Computed values

crystal; space group; functional; result
tetragonal Rh4Zn3As; No. 123; r2SCAN; "formation energy relative to the convex hull 33 meV/atom; crystal binding energy relative to isolated atoms 4.11 eV/atom; total DOS at the Fermi energy 0.25 per eV per atom; bare Sommerfeld coefficient 4.80 mJ/(mol K²); crystallographic density D_x 10.56 g/cm3"
tetragonal Hf2RhGa2; No. 127; r2SCAN; "formation energy relative to the convex hull 32 meV/atom; crystal binding energy relative to isolated atoms 5.50 eV/atom; total DOS at the Fermi energy 0.42 per eV per atom; bare Sommerfeld coefficient 5.00 mJ/(mol K²); crystallographic density D_x 11.63 g/cm3; formation energy with SOC -0.735 eV/atom"